Simulation summary

SnBe$_2$SiP$_4$ (space group I$\bar{4}$) | r2SCAN meta-GGA | lattice thermal conductivity in its best direction at 300 K by the Boltzmann equation in r2SCAN: 46.24 W/(m K)
CeZr2GeO8 (space group I-42m) | r2SCAN+rVV10 | net magnetic moment: 0.00 μB/atom
Pt2Si3 (space group Pnma) | r2SCAN meta-GGA (remark: metallic, and in good metals electrons carry most of the heat) | bulk over shear modulus: 2.02 | longitudinal sound speed: 5.28 km/s | transverse sound speed: 2.88 km/s | mean sound speed: 3.21 km/s | Debye temperature: 380 K | minimum lattice thermal conductivity: 0.97 W/(m K)
Al4Sb3As (space group P-43m) | r2SCAN+rVV10 and r2SCAN | electron Frohlich coupling: 0.105 | electron polaron binding: 4.5 meV | electron polaron mass: 0.19 m_e | hole Frohlich coupling: 0.163 | hole polaron binding: 7.0 meV | hole polaron mass: 0.44 m_e
GaInLi$_2$S$_4$ (space group I$\bar{4}$) | r2SCAN meta-GGA | volume: 21.4 Å³/atom
Al$_2$In$_3$Sb$_3$As$_2$ (space group R3m) | r2SCAN meta-GGA | lowest optical phonon at the zone centre (negative if imaginary): 28.51 cm⁻¹
MoV$_2$CrO$_6$ (space group R3), at 300 kelvin | r2SCAN+U | lattice thermal conductivity (a): 18 W/(m K) | lattice thermal conductivity (b): 18 W/(m K) | lattice thermal conductivity (c): 21 W/(m K)
CdAg$_2$GeSeTe$_3$ (space group Cm) | HSEsol | calculated smallest direct gap: 0.471 eV
PtRhRu (space group Imm2) | r2SCAN meta-GGA | volume: 14.1 Å³/atom
BiPaO4 (space group I41/amd) | r2SCAN + spin-orbit coupling | valence spin splitting: 0.00 meV | valence spin splitting coefficient α: 0.00 eV Å | conduction spin splitting: 0.00 meV | conduction spin splitting coefficient α: 0.00 eV Å
SiB$_4$Se$_4$ (space group I$\bar{4}$), (101) surface plane | r2SCAN meta-GGA | surface energy: 0.70 J/m2
LaO2 (space group P42/mnm) | WC (remark: doubtful: a missing or small moment may come from starting with too little spin, or none) | density of states within about 0.2 eV of the Fermi level: 0.299 states/eV per atom | energy relative to the C2/m structure: 461.4 meV/atom
Tl$_4$Mg$_2$Na$_5$ (space group P2/m) | r2SCAN meta-GGA | interband ε2 (3 eV): 5.4 | interband ε2 (5 eV): 1.7
GaSr$_4$As$_4$ (space group P4$_2$/nmc) | r2SCAN+rVV10 | states at the Fermi level per eV per atom of its element (Sr 4d): 0.17 | states at the Fermi level per eV per atom of its element (Ga 4s): 0.001 | states at the Fermi level per eV per atom of its element (Ga 4p): 0.006 | states at the Fermi level per eV per atom of its element (As 4s): 0.005 | states at the Fermi level per eV per atom of its element (As 4p): 0.98
GaAg$_4$ (space group I4/m) | r2SCAN meta-GGA | resistivity times mean free path along worst axis: 10.2 ×10⁻¹⁶ Ω m²
Mo$_2$Ta$_5$, (0001)-oriented slab, ~13 Å thick ({111} of the parent cubic lattice), outermost Ta replaced by W | MS0 | work function: 4.13 eV
BiLaO$_3$ (space group Pnma) | HSE06 hybrid DFT | electronic permittivity: 4.59 | refractive index: 2.14 | birefringence: 0.070 | reflectance below the gap: 0.132 | electronic polarisability: 11.2 Å³ per formula unit
MnB$_4$ (space group Pnnm), (010) surface plane, B-terminated, with B and Mn beneath | r2SCAN meta-GGA | tensile surface stress averaged over directions: 5.4 N/m
C$_{10}$H$_{21}$NO$_7$Zn (space group P$\bar{1}$) | r2SCAN+rVV10 | energy above hull: 129 meV/atom | cohesive energy: 4.34 eV/atom | density: 1.74 g/cm³
YRb$_2$SbTe$_4$ (space group P2/m), keeping the K$_2$YSbTe$_4$ lattice | GGA-PBEsol | static dielectric constant: 20.7
K$_2$Mg$_2$S$_3$O$_{12}$ (space group P2$_1$3) | r2SCAN shifted to the HSE06 gap | refractive index at long wavelengths: 1.56 | electronic permittivity: 2.44 | refractive index at 589 nm: 1.57 | Abbe number: 90 | onset of direct absorption at 1 per μm: 9.14 eV | calculated onset above band gap: 1.45 eV; vs experiment: refractive index 1.5347 (langbeinite, at 589 nm, natural, Hall, Tyrol)
anti-CdCl2-type Cs2O (space group R-3m), Tm on Cs's site | DD-RSH-CAM (remark: further charges may be stable; 4f levels left out) | transition level above valence band (+2/+1): 1.75 eV | transition level below conduction band (+2/+1): 1.69 eV | transition level above valence band (+1/0): 3.06 eV | transition level below conduction band (+1/0): 0.37 eV
Cs3SnGe2Cl9 (space group P-3m1) | r2SCAN+rVV10 | electron mass (in the ab plane): 0.32 m_e | electron mass (along c): 0.29 m_e
AlGa$_3$Pt$_4$ (space group R3) | r2SCAN meta-GGA | wavelength (dip in reflectance): 620 nm | reflectance (dip in reflectance): 47 %
PdHgTeO$_6$ (space group P$\bar{3}$1c) | r2SCAN shifted to the HSE06 gap | onset of direct absorption at 1 per μm: 2.95 eV | calculated onset above band gap: 0.10 eV | onset of direct absorption at 10 per μm: 3.12 eV | direct absorption at 589 nm: 0.00 per μm | efficiency of an ideal solar cell 0.5 μm thick by direct absorption: 5.0 %
MgCuBaSe$_3$ (space group Cmcm) | r2SCAN meta-GGA | formation energy: -1.29 eV/atom
In$_4$RbI$_5$ (space group I4/m), (001)-plane biaxial strain: +0.75% | HSE06 hybrid DFT | lowest optical phonon at the zone centre (negative if imaginary): 18.47 cm⁻¹
C$_{10}$Cl$_8$ (space group P2$_1$/c), selenium substitutional on chlorine, site multiplicity 4, Wyckoff letter e, coordinates 0.47 0.5 0.16 | r2SCAN+rVV10 with HSE06 band edges | transition level above valence band (0/-1): 1.76 eV | transition level below conduction band (0/-1): 1.15 eV
SnOF$_2$ (space group P2$_1$) | r2SCAN meta-GGA | calculated least direct gap: 2.11 eV | calculated band gap with spin-orbit coupling: 2.04 eV
IrSc$_3$O (space group Cmcm), selenium substitutional on oxygen, 1/6 substitution | GGA-PBEsol | density of states within about 0.4 eV of the Fermi level: 0.744 states/eV per atom
MgP4O11 (space group P21/c) | r2SCAN meta-GGA | hole mass (along a): 1.9 m_e
Ga$_2$SbP (space group I$\bar{4}$2d), temperature: 300, bands: hse06, carriers: electrons, doping: 19 | r2SCAN's bands fitted to HSE06's (with spin-orbit coupling) | band gap of the bands used, in HSE06 with spin-orbit coupling: 1.52 eV